First-principles data

Task: estimate the r²SCAN result for In1 Ru6 Ta5 (space group No. 10).
Answer: mean Bader atomic volume of tantalum 13.4 Å3, mean Bader atomic volume of ruthenium 18.0 Å3 and mean Bader atomic volume of indium 15.0 Å3

Task: estimate the r²SCAN with HSE06 band edges result for a vacancy on the lithium sublattice in Li2 O2 Pd1 (space group No. 71) (Δμ at the growth limit of lowest defect ΔH_f) (remark: further charges may be stable).
Answer: formation energy with the Fermi level at midgap 0.57 eV

Q: What does HSE06 give for a (001)-oriented surface of β-sodium hexafluoroaluminate (space group No. 71) (top layer NaF, then NaAlF₄, from the bulk band edges)?
A: The surface electron affinity χ is 0.67 eV.

Q: What does r²SCAN give for Ni5Zn2SiB2 (space group P4/mbm)?
A: The G-modulus is 66 GPa and the elastic modulus (E) is 178 GPa.

Task: estimate the r²SCAN+U result for Fe1 O12 P3 Sr2 (space group No. 15).
Answer: elastic stiffness C11 116 GPa, elastic stiffness C12 42.3 GPa, elastic stiffness C13 23.6 GPa, elastic stiffness C22 124 GPa, elastic stiffness C23 49.0 GPa and elastic stiffness C33 140 GPa

Task: estimate the r²SCAN result for C5 Hf5 Nb1 (space group No. 12).
Answer: elastic stiffness C11 453 GPa, elastic stiffness C12 104 GPa, elastic stiffness C13 125 GPa, elastic stiffness C22 484 GPa, elastic stiffness C23 104 GPa and elastic stiffness C33 442 GPa

Task: estimate the r²SCAN+rVV10 with HSE06 band edges result for a Cu(100) [Fm3̄m]/HfO₂(100) [Pca2₁] Schottky contact (remark: this method failed a lab check: a barrier's change between two metals on one substrate).
Answer: electron injection barrier 1.63 eV and hole injection barrier 4.41 eV

Task: estimate the HSE06 result for a (101)-oriented surface of germanium telluride (space group No. 62) (top layer Ge, then Ge, from the bulk band edges).
Answer: surface ionization potential 4.60 eV

Q: What does r²SCAN give for TaNbMnFe (space group F-43m)?
A: The real dielectric function ε_1(633 nm) is 8.5 and the imaginary relative permittivity (2nk) at 633 nm is 34.

Task: estimate the r²SCAN result for Cu1 Ge4 Pd2 (space group No. 166).
Answer: ΔE_f -0.10 eV atom⁻¹

Task: estimate the r²SCAN+rVV10 with HSE06 band edges result for P63mc AlN(11-20) on C2/c Ta2O5(100).
Answer: valence-band edge of AlN above that of Ta₂O₅ 0.708 eV and conduction-band edge of AlN above that of Ta₂O₅ 1.67 eV

Q: What does r²SCAN give for Y8Ge5S (space group I-4)?
A: The magnetic moment per atom is 0.14 μ_B/atom.

Q: What does r²SCAN+rVV10 give for Cl6 In2 Sc1 Tl1 (space group No. 148)?
A: The 5p orbital population per In atom (occupied states) is 0.8, the 3p orbital population per Cl atom (occupied states) is 5.4 and the occupied Cl 3p band center relative to the valence band maximum is -2.39 eV.

Q: What does r²SCAN shifted to the HSE06 gap give for potassium carbonate (space group No. 194)?
A: The threshold energy for direct absorption of 1 per micrometer is 6.89 eV, the theoretical E_onset − E_g is 1.66 eV, the threshold energy for direct absorption of 10 per micrometer is 8.34 eV, the optical absorption coefficient for vertical transitions at a wavelength of 589 nm is 0.00 per μm and the ideal solar conversion efficiency of a 0.5 micron thick PV cell without phonon-assisted absorption is 0.0 %.

Task: estimate the r²SCAN result for La3 Np1 O8 (space group No. 63).
Answer: 5f orbital population per Np atom (occupied states) 3.5, occupied Np 5f band center relative to the valence band maximum -2.19 eV, 2p orbital population per O atom (occupied states) 4.6 and occupied O 2p band center relative to the valence band maximum -1.90 eV

Q: What does r²SCAN+U give for Ni1 O12 P3 V2 (space group No. 2)?
A: The energy above the hull (EAH) is 20 meV atom⁻¹ and the theoretical density is 3.48 g/cm^3.